Calculations on PbSnSe2 [P4/mmm, tetragonal] (-0.8% (001) biaxial strain) with DFT (PBEsol) yield a lowest optical phonon frequency at Γ (imaginary shown as negative) of -27.60 1/cm. Calculations on TiRh3 [Pm-3m, cubic] (+3% uniaxial deformation along [001], cell otherwise fixed) with r2SCAN meta-GGA yield a lowest optical phonon frequency at Γ (imaginary shown as negative) of 149.9 1/cm. With PET-OMat-S (machine-learned potential), we obtain for Y2VCu3 [R-3m, rhombohedral] a lowest optical phonon frequency at Γ (imaginary shown as negative) of 56.83 1/cm. Calculations on Zr3Bi2Sn [Cmcm, orthorhombic] with PET-OMAD-S (machine-learned potential) yield a lowest optical phonon frequency at Γ (imaginary shown as negative) of 36.44 1/cm. With DFT (PBEsol), we obtain for AgZn2InSe4 [I-42m, tetragonal] a lowest optical phonon frequency at Γ (imaginary shown as negative) of 44.51 1/cm. Calculations on Pt5Pd3 [P4/mmm, tetragonal] with DFT (PBEsol) yield a lowest optical phonon frequency at Γ (imaginary shown as negative) of 43.13 1/cm. With r2SCAN meta-GGA, we obtain for Mg5S3SeTe [Imm2, orthorhombic] (under 1 GPa) a lowest optical phonon frequency at Γ (imaginary shown as negative) of 49.05 1/cm, an average high-frequency dielectric constant of 4.180 and a direction-averaged n(0) of 2.044. Calculations on Rb3Al2GaBi3H3 [R3, rhombohedral] (uniaxial [1-100] strain of +2%) with HSE06 hybrid DFT yield a lowest optical phonon frequency at Γ (imaginary shown as negative) of 45.67 1/cm.